r2SCAN shifted to the HSE06 gap gives Gd2PuO6 (Immm) a refractive index at long wavelengths of 2.56, an electronic permittivity of 6.58, a refractive index at 589 nm of 3.04, a birefringence at long wavelengths of 0.148, a birefringence at 589 nm of 0.701 and an onset of direct absorption at 1 per μm of 1.66 eV.

r2SCAN+rVV10 shifted to the HSE06 gap gives Pb(XeF2)3(AsF6)2 (C2/m) a refractive index at long wavelengths of 1.64, an electronic permittivity of 2.68, a refractive index at 589 nm of 1.67, a birefringence at long wavelengths of 0.111, a birefringence at 589 nm of 0.121 and a Abbe number of 29.

r2SCAN shifted to the HSE06 gap gives LiAc(SO₄)₂ (P3̄m1) a refractive index at long wavelengths of 1.64, an electronic permittivity of 2.70, a refractive index at 589 nm of 1.65, a birefringence at long wavelengths of 0.013, a birefringence at 589 nm of 0.014 and a Abbe number of 77.

r2SCAN+rVV10 shifted to the HSE06 gap predicts that Rb₂HgCl₂F₂ (I4/mmm) has a refractive index at long wavelengths of 1.67, an electronic permittivity of 2.80, a refractive index at 589 nm of 1.70, a birefringence at long wavelengths of 0.103, a birefringence at 589 nm of 0.112 and a Abbe number of 34.

r2SCAN+rVV10 shifted to the HSE06 gap predicts that C14H15N3O4 (P-1) has a refractive index at long wavelengths of 1.90, an electronic permittivity of 3.62, a refractive index at 589 nm of 2.08, a birefringence at long wavelengths of 0.739, a birefringence at 589 nm of 1.087 and an onset of direct absorption at 1 per μm of 2.63 eV.

r2SCAN shifted to the HSE06 gap gives Li₆OF₄ (Cmcm) a refractive index at long wavelengths of 1.45, an electronic permittivity of 2.10, a refractive index at 589 nm of 1.46, a birefringence at long wavelengths of 0.029, a birefringence at 589 nm of 0.031 and a Abbe number of 81.

r2SCAN+U shifted to the HSE06 gap predicts that CsZnMoF₆ (Imma) has a refractive index at long wavelengths of 1.55, an electronic permittivity of 2.40, a refractive index at 589 nm of 1.56, a birefringence at long wavelengths of 0.018, a birefringence at 589 nm of 0.018 and a Abbe number of 58.

r2SCAN shifted to the HSE06 gap gives Ca2Pb3(AsO4)3Cl (P63/m) a refractive index at long wavelengths of 1.96, an electronic permittivity of 3.85, a refractive index at 589 nm of 2.01, a birefringence at long wavelengths of 0.014, a birefringence at 589 nm of 0.016 and a Abbe number of 30. Experiment gives Ca2Pb3(AsO4)3Cl (P63/m) a refractive index of 2.03 (hedyphane, single crystal, at 589 nm, in the basal plane, natural Sr-bearing sample) and a size of the birefringence of 0.01 (hedyphane, single crystal, at 589 nm).

r2SCAN+rVV10 shifted to the HSE06 gap gives C₁₂H₁₀BrCuN₆ (P1̄) a refractive index at long wavelengths of 1.93, an electronic permittivity of 3.71, a refractive index at 589 nm of 2.05, a birefringence at long wavelengths of 0.434, a birefringence at 589 nm of 0.553 and an onset of direct absorption at 1 per μm of 2.52 eV.

r2SCAN+U+rVV10 shifted to the HSE06 gap predicts that FeZrI₆ (P3̄1m) has a refractive index at long wavelengths of 2.36, an electronic permittivity of 5.55, a refractive index at 589 nm of 2.60, a birefringence at long wavelengths of 0.158, a birefringence at 589 nm of 0.246 and an onset of direct absorption at 1 per μm of 2.84 eV.

r2SCAN shifted to the HSE06 gap predicts that sodium yttrium borohydride (NaY(BH₄)₄) (Cmcm) has a refractive index at long wavelengths of 1.57, an electronic permittivity of 2.46, a refractive index at 589 nm of 1.59, a birefringence at long wavelengths of 0.002, a birefringence at 589 nm of 0.002 and a Abbe number of 42.

r2SCAN shifted to the HSE06 gap predicts that LiLaPaN₃ (Cmcm) has a refractive index at long wavelengths of 2.69, an electronic permittivity of 7.22, a refractive index at 589 nm of 2.88, a birefringence at long wavelengths of 0.264, a birefringence at 589 nm of 0.341 and an onset of direct absorption at 1 per μm of 2.62 eV.

r2SCAN shifted to the HSE06 gap + spin-orbit coupling predicts that Rb₄BiPa₃O₁₂ (Im3̄m) has a refractive index at long wavelengths of 2.07, an electronic permittivity of 4.28, a refractive index at 589 nm of 2.16, an onset of direct absorption at 1 per μm of 2.91 eV, a calculated onset above band gap of 0.43 eV and an onset of direct absorption at 10 per μm of 3.32 eV.

r2SCAN shifted to the HSE06 gap gives Na₂ZrSe₂S (C2/m) a refractive index at long wavelengths of 2.53, an electronic permittivity of 6.40, a refractive index at 589 nm of 2.86, a birefringence at long wavelengths of 0.191, a birefringence at 589 nm of 0.336 and an onset of direct absorption at 1 per μm of 2.57 eV.

r2SCAN+U shifted to the HSE06 gap predicts that RbGaUBr6 (P-31c) has a refractive index at long wavelengths of 1.80, an electronic permittivity of 3.24, a refractive index at 589 nm of 1.86, a birefringence at long wavelengths of 0.062, a birefringence at 589 nm of 0.086 and an onset of direct absorption at 1 per μm of 2.65 eV.

r2SCAN shifted to the HSE06 gap predicts that CsGe (I4₁/acd) has a refractive index at long wavelengths of 2.78, an electronic permittivity of 7.72, a refractive index at 589 nm of 3.63, a birefringence at long wavelengths of 0.035, a birefringence at 589 nm of 0.269 and an onset of direct absorption at 1 per μm of 1.62 eV.